Computed values

Formula & Symmetry & Method & Result \\
\hline
Co$_{3}$WN$_{5}$ & #139 & r2SCAN & cell volume V 391.7 Å³; number of atoms in the cell 36 \\
TlZnInCl$_{6}$ & #149 & r2SCAN+rVV10 & volume of the unit cell (9 atoms) 251.4 Å³; volume per atom 27.93 Å³ \\
Cu$_{3}$TeS$_{3}$Cl & #160 & HSE06 & cell volume V (hexagonal axes, Z = 3) 492.7 Å³; volume per atom 20.53 Å³ \\
Ca2Pt2Li & Immm & r2SCAN+SOC & unit cell volume (Z = 2) 206.9 Å³ \\
ThRu$_{3}$B$_{2}$ & #191 & PET-MAD-S 1.6 (machine-learned potential) & cell volume (6 atoms) 81.14 Å³ \\
Pb2ZrTiO6 & I4mm & r2SCAN & unit cell volume 271.8 Å³; number of atoms in the cell 20 \\
NbFeIrAl & #216 & r2SCAN & conventional cell volume 227.9 Å³; number of atoms in the cell 16 \\
NbW5Ta2 & I4/mmm & PET-OMAD-S (machine-learned potential) & cell volume (Z = 2) 260.9 Å³ \\
Cs2K2Cd4AsP3 & Cm & PBEsol & conventional cell volume (24 atoms) 716.6 Å³ \\
Au$_{4}$Sn & #87 & PBEsol & unit-cell volume (Z = 2) 180.9 Å³; volume per atom 18.09 Å³ \\
AlB2-type tantalum diboride & #191 & rSCAN & volume of the conventional unit cell (3 atoms) 27.38 Å³; volume per atom 9.126 Å³ \\
Mg$_{4}$Te$_{2}$SSe & #25 & r2SCAN & unit cell volume 230.3 Å³; number of formula units Z 1 \\
Cu2SiSeTe2 & Cmc21 & r2SCAN & volume of the unit cell (24 atoms) 579.5 Å³ \\
MgCrAs & #38 & r2SCAN & volume of the conventional unit cell (Z = 6) 314.6 Å³ \\
ThPaPt2 & P21/c & PBEsol & unit cell volume 362.6 Å³; number of atoms in the cell 16; volume per atom 22.66 Å³ \\
GeTiO$_{4}$ & #65 & r2SCAN & conventional cell volume 118.6 Å³; number of atoms in the cell 12 \\
Nb$_{4}$Ru$_{5}$Pt & #12 & r2SCAN & cell volume V 310.4 Å³; number of formula units Z 2 \\
ordered In$_{0.25}$Ga$_{0.5}$Al$_{0.25}$P & #121 & TM & unit cell volume 340.9 Å³; number of atoms in the cell 16 \\
SrPbPt2F12 & R-3m & r2SCAN & unit-cell volume (hexagonal axes, Z = 3) 645.5 Å³; volume per atom 13.45 Å³ \\
MgCoNbO$_{4}$ & #91 & PBE+U & cell volume V 325.6 Å³; number of formula units Z 4; volume per atom 11.63 Å³ \\
BaYMgNbO$_{6}$ & #1 & r2SCAN & cell volume V (Z = 1) 128.0 Å³; volume per atom 12.80 Å³ \\
cubic calcium hexafluorozirconate & - & rev-vdW-DF2 & conventional cell volume 628.4 Å³; number of atoms in the cell 32 \\
BiTe & P-3m1 & PET-MAD-S 1.6+D3(BJ) (machine-learned potential) & conventional cell volume (Z = 6) 417.6 Å³ \\
cubic Laves phase lanthanum dialuminide & - & SevenNet-l3i5 (machine-learned potential) & cell volume V (24 atoms) 542.0 Å³; volume per atom 22.58 Å³ \\
Ba$_{3}$GeO$_{5}$ & #215 & SevenNet-l3i5 (machine-learned potential) & cell volume V 180.0 Å³; number of formula units Z 1 \\
BaAcPdAg & Amm2 & r2SCAN & unit-cell volume (8 atoms) 253.9 Å³ \\
bismuth scandate & #160 & SevenNet-0 (machine-learned potential) & unit cell volume (hexagonal axes) 226.0 Å³; number of atoms in the cell 15 \\
VCu$_{7}$Ru & #44 & r2SCAN & volume of the unit cell (Z = 2) 217.1 Å³ \\
thallium calcium bromide & #62 & r2SCAN+rVV10 & volume of the conventional unit cell 628.2 Å³; number of formula units Z 4 \\
MnRhIrAl & #216 & r2SCAN & unit-cell volume 218.4 Å³; number of formula units Z 4 \\
rocksalt niobium carbide & - & PBE & cell volume V (8 atoms) 90.08 Å³ \\
ruthenium diselenide & #136 & PET-MAD-S 1.6 (machine-learned potential) & volume of the conventional unit cell (Z = 2) 122.0 Å³ \\